DFT results

1. Dy2Ga3Rh (Cm, #8): DFT (r2SCAN) spread of the superconducting gap over the Fermi surface in r2SCAN, with any correction for spin-orbit coupling 29 %, London penetration depth without defects in r2SCAN, with any correction for spin-orbit coupling 64 nm, coherence length without defects in r2SCAN, with any correction for spin-orbit coupling 187 nm, product of λ and the phonons' mean square energy 102 meV², logarithmic mean energy of the phonons that couple in r2SCAN, with any correction for spin-orbit coupling 10.7 meV